When COS (R3m) is calculated with MACE-MPA-0+D3(BJ) (machine-learned potential), the volume of the conventional unit cell (hexagonal axes) is 209.2 Å³ and the number of atoms in the cell is 9.